Simulation summary

Compound	Space group	Theory	Remark	Result
monoclinic AlSbAs₂	Cm	PET-OMAD-S (machine-learned potential)	-	cell volume 176.9 Å³; number of atoms in the cell 8
KRb2Cu3P2	R-3m	HISS	-	cell volume (hexagonal axes, Z = 3) 617.4 Å³
orthorhombic MoO₃	Cmcm	PET-OMAD-S (machine-learned potential)	-	cell volume (16 atoms) 225.7 Å³
trigonal Ti₂TaRe₃	P3m1	r2SCAN meta-GGA	-	cell volume 92.48 Å³; number of formula units Z 1
tetragonal HfZrAg	I4mm	r2SCAN meta-GGA	-	cell volume 125.3 Å³; number of formula units Z 2; volume per atom 20.88 Å³
Pb3ZrTi2O9	Cmm2	GGA-PBEsol	-	cell volume 397.1 Å³; number of formula units Z 2
SrSn2As2	P63mc	r2SCAN+rVV10	-	cell volume 285.2 Å³; number of formula units Z 2
strontianite (SrCO₃)	Pnma	PET-OMat (a learned potential that was trained on PBE), at its own relaxed structure and not DFT's	-	cell volume 270.2 Å³; number of atoms in the cell 20
monoclinic MoIr₃Mn₂	C2/m	GGA-PBEsol	not the ground state	cell volume 160.0 Å³; number of formula units Z 2; volume per atom 13.34 Å³
ZrTaAu8	Cmmm	SCAN+rVV10	-	cell volume 347.5 Å³; number of formula units Z 2
tetragonal Sr₂NbO₄	I4/mmm	vdW-DF-cx	-	cell volume (Z = 2) 205.6 Å³
hexagonal HgMoSe₂	P6̄m2	r2SCAN+rVV10	-	cell volume (Z = 1) 94.36 Å³; volume per atom 23.59 Å³